Task: estimate the PBEsol result for ScY2Mg3 (P4/mmm, No. 123).
Answer: resistivity times mean free path, ρλ (in the basal plane) 11.56 10⁻¹⁶ Ω m², resistivity times mean free path, ρλ (along c) 14.08 10⁻¹⁶ Ω m² and Poisson's ratio (Hill average) 0.286

Task: estimate the r²SCAN result for Ru2TaSb (P4/mmm, No. 123) (in the HfRu2Sb lattice).
Answer: resistivity times mean free path, ρλ (in the basal plane) 15.73 10⁻¹⁶ Ω m² and resistivity times mean free path, ρλ (along c) 4.909 10⁻¹⁶ Ω m²

Q: What does PBEsol give for AgMgSc4 (P4/mmm, No. 123)?
A: The resistivity times mean free path, ρλ (in the basal plane) is 9.592 10⁻¹⁶ Ω m², the resistivity times mean free path, ρλ (along c) is 24.09 10⁻¹⁶ Ω m², the Poisson's ratio (Hill average) is 0.318, the longitudinal speed of sound in a polycrystal is 4.848 km/s, the transverse speed of sound in a polycrystal is 2.506 km/s and the elastic Debye temperature is 297.4 K.

Task: estimate the r²SCAN result for TaHfSi2 (P4/mmm, No. 123).
Answer: resistivity times mean free path, ρλ (in the basal plane) 7.436 10⁻¹⁶ Ω m² and resistivity times mean free path, ρλ (along c) 7.761 10⁻¹⁶ Ω m²

Task: estimate the PBEsol result for GaIrSrBa (R3m, No. 160).
Answer: resistivity times mean free path, ρλ (in the basal plane) 34.02 10⁻¹⁶ Ω m², Poisson's ratio (Hill average) 0.369, longitudinal speed of sound in a polycrystal 2.356 km/s, transverse speed of sound in a polycrystal 1.073 km/s and elastic Debye temperature 111.6 K

Task: estimate the WC result for CsC2 (I4/mmm, No. 139).
Answer: resistivity times mean free path, ρλ (in the basal plane) 1020 10⁻¹⁶ Ω m² and resistivity times mean free path, ρλ (along c) 7.462 10⁻¹⁶ Ω m²

Q: What does PBEsol give for Ga2Pt2ScCa (P-3m1, No. 164)?
A: The resistivity times mean free path, ρλ (in the basal plane) is 9.891 10⁻¹⁶ Ω m², the resistivity times mean free path, ρλ (along c) is 16.58 10⁻¹⁶ Ω m², the Poisson's ratio (Hill average) is 0.328, the longitudinal speed of sound in a polycrystal is 3.786 km/s, the transverse speed of sound in a polycrystal is 1.915 km/s and the elastic Debye temperature is 240.2 K.

Q: What does OFR2 give for fcc calcium (Fm-3m, No. 225) (+3% strain applied along the [111] axis)?
A: The resistivity times mean free path, ρλ (in the basal plane) is 11.67 10⁻¹⁶ Ω m², the resistivity times mean free path, ρλ (along c) is 13.39 10⁻¹⁶ Ω m², the energy relative to the unstrained cell is 1.998 meV/atom and the uniaxial stress, positive in tension is 1.179 GPa.